First-principles data

Compound & Symmetry & Case & Method & Remark & Result \\
\hline
Cu2O & Pn-3m & electrons & PBEsol on HSE06 bands & - & 300 K drift mobility 310 cm² V⁻¹ s⁻¹; 300 K thermoelectric weighted mobility (μ$_{W}$) 250 cm² V⁻¹ s⁻¹; carrier diffusion coefficient at 300 K 8.0 cm²/s; carrier momentum relaxation time τ$_{m}$ at T = 300 K 150 fs; percentage of resistivity due to acoustic-phonon scattering, rounded to the nearest 5 percent 15; conductivity effective mass at 300 K 0.88 m0 \\
CdI2-type hafnium disulfide & - & conduction-band electrons & PBEsol on HSE06 bands & The power factor isn't converged with the carriers' mesh of wavevectors & drift mobility μ$_{a}$ along a at T = 300 K 42 cm² V⁻¹ s⁻¹; drift mobility μ$_{c}$ along c at T = 300 K 11 cm² V⁻¹ s⁻¹ \\